Computed values

At the r2SCAN+rVV10 level, SnS₂ monolayer on a WSi₂ (110) electrode (remark: the sheet didn't stay whole) shows an unrelaxed interfacial cleavage energy of 3.01 J m⁻², a WF of the contact of 4.28 eV and a sheet-induced vacuum level shift of 1.17 eV.

At the r2SCAN+rVV10 level, ZrSe₃ monolayer on a Mo (110) electrode (remark: the sheet didn't stay whole) shows an unrelaxed interfacial cleavage energy of 2.379 J m⁻², an equilibrium interlayer distance deq of 2.314 Å, a WF of the contact of 4.734 eV and a sheet-induced vacuum level shift of 0.192 eV.

According to r2SCAN+rVV10, ZrNCl monolayer on a NbSe₂ electrode has an unrelaxed interfacial cleavage energy of 0.235 J m⁻², an equilibrium interlayer distance deq of 3.37 Å, a WF of the contact of 5.78 eV and a sheet-induced vacuum level shift of -0.138 eV.

At the r2SCAN+rVV10 level, BiOI monolayer on a Fe (110) electrode shows an unrelaxed interfacial cleavage energy of 0.728 J m⁻², an equilibrium interlayer distance deq of 2.542 Å, a WF of the contact of 5.068 eV and a sheet-induced vacuum level shift of -0.908 eV.

According to r2SCAN+rVV10, TiS₃ monolayer on a VSe₂ electrode has an unrelaxed interfacial cleavage energy of 0.306 J m⁻², an equilibrium interlayer distance deq of 3.38 Å, a WF of the contact of 5.19 eV and a sheet-induced vacuum level shift of 0.0122 eV.

According to r2SCAN+rVV10, α-In₂Se₃ monolayer (octahedral In down) on a TaS₂ electrode has an unrelaxed interfacial cleavage energy of 0.252 J m⁻², an equilibrium interlayer distance deq of 3.332 Å, a WF of the contact of 6.134 eV and a sheet-induced vacuum level shift of -1.464 eV.

At the r2SCAN+rVV10 level, phosphorene monolayer on a Rh (110) electrode (remark: the sheet didn't stay whole) shows an unrelaxed interfacial cleavage energy of 5.492 J m⁻², an equilibrium interlayer distance deq of 1.58 Å and a WF of the contact of 4.527 eV.

According to r2SCAN+rVV10, GeSe monolayer on a Nb (100) electrode (remark: the sheet didn't stay whole) has an unrelaxed interfacial cleavage energy of 5.19 J m⁻², a WF of the contact of 3.64 eV and a sheet-induced vacuum level shift of 1.10 eV.

According to r2SCAN+rVV10, GaSe monolayer on an AuAl₂ (111) electrode has an unrelaxed interfacial cleavage energy of 0.377 J m⁻², an equilibrium interlayer distance deq of 2.845 Å, a WF of the contact of 4.410 eV and a sheet-induced vacuum level shift of -0.351 eV.

At the r2SCAN+rVV10 level, monolayer InSe on Bi(01-12) shows an unrelaxed interfacial cleavage energy of 0.284 J m⁻², an equilibrium interlayer distance deq of 3.56 Å, a WF of the contact of 4.11 eV and a sheet-induced vacuum level shift of 0.138 eV.

According to r2SCAN+rVV10, GeS monolayer on a Re (101̄0) electrode (remark: the sheet didn't stay whole) has an unrelaxed interfacial cleavage energy of 3.401 J m⁻², an equilibrium interlayer distance deq of 1.662 Å, a WF of the contact of 4.881 eV and a sheet-induced vacuum level shift of -0.806 eV.

At the r2SCAN+rVV10 level, h-BN monolayer on a VTe₂ electrode shows an unrelaxed interfacial cleavage energy of 0.265 J m⁻², an equilibrium interlayer distance deq of 3.67 Å, a WF of the contact of 4.848 eV and a sheet-induced vacuum level shift of -0.191 eV.

At the r2SCAN+rVV10 level, GaSe monolayer on a NbS₂ electrode shows an unrelaxed interfacial cleavage energy of 0.265 J m⁻², an equilibrium interlayer distance deq of 3.34 Å, a WF of the contact of 6.29 eV and a sheet-induced vacuum level shift of -0.552 eV.

At the r2SCAN+rVV10 level, SnO monolayer on a Sb (011̄2) electrode shows an unrelaxed interfacial cleavage energy of 0.299 J m⁻², an equilibrium interlayer distance deq of 3.542 Å, a WF of the contact of 4.248 eV and a sheet-induced vacuum level shift of -0.191 eV.

According to r2SCAN+rVV10, GeSe monolayer on a ZrC (100) electrode (remark: the sheet didn't stay whole) has an unrelaxed interfacial cleavage energy of 0.871 J m⁻², an equilibrium interlayer distance deq of 2.946 Å, a WF of the contact of 3.971 eV and a sheet-induced vacuum level shift of 0.471 eV.

At the r2SCAN+rVV10 level, MoS₂ monolayer on a NbC (100) electrode shows an unrelaxed interfacial cleavage energy of 0.739 J m⁻², an equilibrium interlayer distance deq of 2.95 Å, a WF of the contact of 3.700 eV and a sheet-induced vacuum level shift of 0.721 eV.